- Ba3Ti2O7 (I4/mmm, #139): r²SCAN cell volume (24 atoms) 342.2 Å³
- Si3GeN4O2 (P1): PBEsol cell volume 124.0 Å³, number of formula units Z 1